Task: estimate the PBEsol result for the Zr₂Sb(100) surface in No. 139 (slab thickness = 6.1 Å).
Answer: calculated band gap 0.00 eV

Task: estimate the HSE06 result for C₂₄H₁₉NO₅S in No. 1.
Answer: calculated band gap 3.67 eV

Task: estimate the r²SCAN result for FeWSiB amorphous alloy (atomic ratio Fe:W:Si:B = 69:5:15:11) (remark: a learned potential made the glass).
Answer: density 7.78 g/cm^3

Q: What does r²SCAN+rVV10 give for Ga₂InCl₇ in No. 33?
A: The In 5s orbital occupancy per atom is 2.0, the normalized first moment of the occupied In 5s projected density of states about the VBM is -1.55 eV, the In 5p orbital occupancy per atom is 0.7, the Ga 4s orbital occupancy per atom is 0.9, the normalized first moment of the occupied Ga 4s projected density of states about the VBM is -8.61 eV and the Ga 4p orbital occupancy per atom is 1.5.

Q: What does r²SCAN give for the Sn₂Fe(110) surface in No. 140 (half a layer of Sn termination above Sn)?
A: The direction-averaged surface stress (tensile positive) is 2.0 N/m.

Task: estimate the r²SCAN+rVV10 result for the InRb₂Ge₄As₇(100) surface in No. 8.
Answer: surface energy σ 0.33 J/m²

Q: What does PBEsol give for the Ni₂ScSb(110) surface in No. 225 (slab thickness = 6.5 Å) (remark: doubtful)?
A: The DOS within ~0.2 eV of E_F is 0.736 states/eV per atom.

Task: estimate the r²SCAN result for CuBi₃SrS₆ in No. 26.
Answer: hole effective mass along the a axis 0.98 m0, effective hole mass along the crystallographic c axis 4.2 m0 and hole effective mass along [010] 9.3 m0

Q: What does r²SCAN give for KF in Pm-3m?
A: The conduction-band effective mass is 0.51 m0.

Q: What does HSE06 + SOC give for electron carriers in AgSO₃F in No. 4?
A: The Seebeck coefficient α for a doping density of 1e+18/cm³ at 900 K is -556 μV K⁻¹, the Seebeck coefficient α for a doping density of 1e+19/cm³ at 900 K is -359 μV K⁻¹ and the Seebeck coefficient α for a doping density of 1e+20/cm³ at 900 K is -174 μV K⁻¹.

Q: What does r²SCAN give for BeCu₂SiS₄ in No. 121 (at T = 300 K)?
A: The lattice contribution to the thermal conductivity is 10 W/mK, the lattice thermal conductivity κ_l in the absence of isotopic disorder is 10 W/mK, the κ_L at 100 nm grain size is 4.8 W/mK, the thermal diffusivity α (lattice only) is 4.8 mm²/s, the constant-volume heat capacity is 2.10 MJ/(m³ K) and the anharmonic phonon line width in % of frequency (heat-capacity-weighted average) is 2.1.

Q: What does r²SCAN give for Al₂CuNi in No. 160?
A: The lowest zone-center optical phonon frequency (negative if imaginary) is 100.9 cm-1.

Task: estimate the r²SCAN result for GaPt₂La₂ in No. 15.
Answer: ε_2 at 3 eV excluding the intraband (Drude) term 10 and ε_2 at 5 eV excluding the intraband (Drude) term 9.7

Q: What does BLYP give for Co2MnSn in Fm-3m?
A: The magnetic moment per atom is 1.26 μB/atom.
In the lab, it shows a saturation moment per atom of 1.25 μB (L2_1 Heusler, magnetic measurements).

Q: What does M05-2X give for monoclinic Ga₂Se₃?
A: The calculated band gap is 4.69 eV.
Experimentally, Ga2Se3 (Cc) has a band gap of 1.96 eV (β, 300 K, indirect, electroabsorption).

Task: estimate the r²SCAN+rVV10 result for Be₃Zn₁₀Te₁₃ in No. 146.
Answer: density 5.58 g/cm^3, ΔE vs. competing phases 7 meV per atom and cohesive energy E_c 2.84 eV atom⁻¹